## rock-salt PbSe, mobile holes (h⁺)
HSE06 + SOC results
peak thermoelectric power factor per relaxation time at 300 K: 33 ×10¹⁰ W/(m K² s)
peak thermoelectric power factor per relaxation time at 600 K: 85 ×10¹⁰ W/(m K² s)
peak thermoelectric power factor per relaxation time at 900 K: 140 ×10¹⁰ W/(m K² s)

## Sc₂Pt₉Au (No. 123)
DFT (r2SCAN) results
average net Bader charge per Sc atom: 1.71 e
average net Bader charge per Pt atom: -0.38 e
average net Bader charge per Au atom: 0.01 e

## AgSbTe(10-12) surface (No. 156)
r2SCAN+rVV10 results
surface formation energy: 0.38 J/m^2

## MgIrZn2 (Fm-3m)
DFT (r2SCAN) results
L*: 80
a*: 1
CIELAB b* (+ yellow, − blue): 6
CIELAB chroma C*: 6

## La₆GeSi₂ (No. 71)
DFT (r2SCAN) results
average net Bader charge per La atom: 0.85 e
average net Bader charge per Ge atom: -2.01 e
average net Bader charge per Si atom: -1.55 e

## C₂₀H₂₈MgNa₂O₂₆ (No. 12)
r2SCAN+rVV10 results
cell volume per atom: 9.2 Å3/atom

## La₂ThRe₂N₆ (No. 139)
DFT (r2SCAN) results
λ at the reflectance dip: 580 nm
reflectance R(λ_dip): 27 %

## NbRh₅Zn₂ (No. 139)
DFT (r2SCAN) results
unsigned quadrupole coupling constant (QCC) of Zn: 2.81 MHz
Zn NQR frequency ν_NQR (highest line): 0.843 MHz

## ikunolite (Bi₄S₃)
r2SCAN+rVV10 results
calculated energy gap: 0.00 eV

## Ti₆Ge₅(010) [Ibam]/SrMnO₃(110) [Pm-3m] stack
r2SCAN+rVV10 results
shortest distance across the interface: 1.77 angstrom

## Ni(110) [Fm-3m]/Ca₃BiN(110) [Pm-3m] stack
r2SCAN+rVV10 results
remark: this method failed a lab check: work of separation
ideal work of separation: 1.49 J/m^2

## Mg₃RhIr₂In₃ (No. 189)
DFT (r2SCAN) results
ε1 at 633 nm: -1.6
imaginary relative permittivity (2nk) at 633 nm: 15